First-principles data

crystal; functional; interface energy [J/m²]
AuGa2 on Cd2SeTe(110); r2SCAN; 0.545